Calculated properties

r2SCAN meta-GGA gives SbAs3 [Pmm2] a reflectance (450 nm) of 64 %, a reflectance (550 nm) of 62 %, a reflectance (633 nm) of 60 % and a reflectance (650 nm) of 60 %.
r2SCAN meta-GGA predicts that La2Pd12P7 [P-3] has a nearest neighbours (Pd–P) of 2.34 Å and a nearest neighbours (La–P) of 3.12 Å.